First-principles data

AgICl$_{2}$ (C2/m, #12) by r2SCAN+rVV10 → mean electron mass 0.55 m_e
Ca$_{4}$LaB$_{3}$O$_{10}$ (Cm, #8), at 2.5 GPa by RS-DDH → computed smallest direct gap 7.610 eV
Ba$_{2}$TiMnO$_{6}$ (Fm-3m, #225) by GGA-PBEsol (remark: not the ground state; doubtful) → hole mass (harmonic mean over directions) 3.909 m_e
CaVB$_{4}$ (P6/mmm, #191) by r²SCAN → phonon-limited resistivity at 300 K 22.7 μΩ cm